Simulation summary

formula; space group; functional; r2SCAN+SOC band gap [eV]; measured
PtSSn; #29; r2SCAN with spin-orbit coupling; 0.78; -
stannite Cu₂GeHgS₄; #121; r2SCAN with spin-orbit coupling; 0.32; Cu2GeHgS4 (high-temperature orthorhombic, Pmn21): band gap 1.6 eV
Cu₂LuTe₄Y; #10; r2SCAN with spin-orbit coupling; 0.21; -
BiIIn₂Se₃; #160; r2SCAN with spin-orbit coupling; 0.52; -